{"formula": "Mg2AuAg", "sg": "P4/mmm", "case": "Ca-for-Mg substitution, 1/16 substitution", "xc": "HSE06", "substitution energy [eV]": 0.3}
{"formula": "ScTe", "sg": "P6_3/mmc", "case": "Se-for-Te substitution (site 2 of 2), 1/16 substitution", "xc": "PBEsol", "substitution energy [eV]": -0.6}